{"compound": "ordered Sn0.25Ge0.5Si0.25Se2", "space_group": "P-4, no. 81", "method": "PBEsol+D3", "calculated minimum direct band gap [eV]": 1.730}
{"compound": "BeSnPAs", "space_group": "I2_12_12_1, no. 24", "method": "DD-r²SCANH", "calculated minimum direct band gap [eV]": 1.583}